DFT results

Sn2GeSe3 (C2/m), C2/m-type ordering by HSE06 (remark: doubtful: it includes the strain energy of another functional's geometry) -> energy relative to the Immm order -0.020 meV/atom